Calculated properties

WOF₃ (space group P2₁2₁2₁), at 300 K by r2SCAN+U => frequency at 50% cumulative lattice thermal conductivity 39 cm^-1, frequency at 90% cumulative lattice thermal conductivity 312 cm^-1
Sn3Se2S2 (space group C2/m), holes by r2SCAN with spin–orbit coupling (remark: The undoped crystal's own electrons and holes change the coefficient by 10 μV/K or more up to 10¹⁸ per cm³ at 600 K and up to 10¹⁹ at 900 K, and the second set's often at heavier doping and lower temperature too. Those values, of which some even have their sign reversed, hang on the gap, and on giving electrons and holes the same relaxation time. r2SCAN usually makes a gap too narrow. HSE06 gives these bands a gap of 0.94 eV) => S at carrier concentration 1e+18 cm⁻³ and T = 600 K 505 uV/K, S at carrier concentration 1e+19 cm⁻³ and T = 600 K 418 uV/K, S at carrier concentration 1e+20 cm⁻³ and T = 600 K 224 uV/K, S at carrier concentration 1e+21 cm⁻³ and T = 600 K 70 uV/K
V₂O₃ (vanadium sesquioxide) (space group Iba2) by r2SCAN+U => elastic modulus c11 316 GPa, elastic modulus c12 160 GPa, elastic modulus c13 164 GPa, elastic modulus c22 328 GPa, elastic modulus c23 159 GPa, elastic modulus c33 306 GPa
Hf₆Ga₂B (space group P6̄2m) by r²SCAN => real part of the dielectric function at 633 nm 3.4, dielectric loss factor ε″ at 633 nm wavelength 26
KTcH2F8 (space group P-1) by r2SCAN+rVV10 shifted to the HSE06 gap => n(589 nm) at 31° from c 1.52, index of refraction at 589 nm along a principal axis tilted 51° from a 1.64, n (λ = 589 nm, E at 26° to b) 1.76
Ba13Sn8Si6As22 (space group I-42m), Ba on Sn's site, in the growth that favours it most by r2SCAN+rVV10 with HSE06 band edges => formation energy at the VBM for charge state +2 1.36 eV, formation energy at the VBM for charge state 0 0.93 eV
HfGe2 on Ga2AsP(001) by r²SCAN => specific interfacial energy 0.39 J/m^2
SrLa₂Sc₂O₇ (space group I4/mmm) by r2SCAN with spin–orbit coupling => spin splitting of the valence band 0.00 meV, valence-band spin-splitting coefficient α 0.00 eV Å, conduction-band spin splitting 0.00 meV, spin-splitting strength α in the conduction band 0.00 eV Å
LiPbP3O9 (space group P-1), at 300 K by r²SCAN => κ_ph ∥ b 1.1 W/m·K, lattice thermal conductivity along the c axis 0.90 W/m·K
Ruddlesden-Popper Sr₃Fe₂O₆, start: r²SCAN by spin-polarised G0W0 from r2SCAN (with r2SCAN+U's spin-orbit coupling added) => G0W0 quasiparticle band gap including spin-orbit coupling (r2SCAN starting point) 2.70 eV, energy separation between spin-up and spin-down conduction band minima from single-shot GW on r2SCAN with SOC 0.00 eV, position of the lowest empty d state relative to the CBM from r²SCAN-based G₀W₀ with spin-orbit coupling 0.00 eV
MoO3 on BiOBr by r2SCAN+rVV10 with HSE06 band edges (remark: this method failed a lab check: barrier for holes) => valence band offset E_v(BiOBr) − E_v(MoO₃) 1.74 eV
Ba₃SrSn₂ (space group Ibam) by r²SCAN => vibrational Helmholtz free energy at 50 K 11 meV atom⁻¹, vibrational Helmholtz free energy at 100 K 1 meV atom⁻¹, vibrational Helmholtz free energy at 200 K -36 meV atom⁻¹, vibrational Helmholtz free energy at 298 K -85 meV atom⁻¹, vibrational Helmholtz free energy at 600 K -281 meV atom⁻¹, vibrational Helmholtz free energy at 1000 K -600 meV atom⁻¹